Crystal	Space group	Method	Result
Pb₃HfSn₂O₉	Cmmm, no. 65	SevenNet-0 (machine-learned potential)	unit cell volume 425.3 Å³; number of formula units Z 2
MgBe₂ZnS₄	P4̄2m, no. 111	r2SCAN meta-GGA	unit cell volume (8 atoms) 140.7 Å³